Simulation summary

1. CI$_{3}$Th$_{2}$ (No. 12): r2SCAN (remark: the magnetic order is undecided) largest atomic moment 0.03 μB, magnetisation 0.01 T, size of the spin polarisation at Fermi level 38 %
2. LiOPd$_{2}$Ti$_{3}$ (No. 227): r2SCAN (remark: the magnetic order is undecided) largest atomic moment 0.09 μB, magnetisation 0.07 T, size of the spin polarisation at Fermi level 8 %, lead of parallel spins over the best other order 0.0 meV per magnetic atom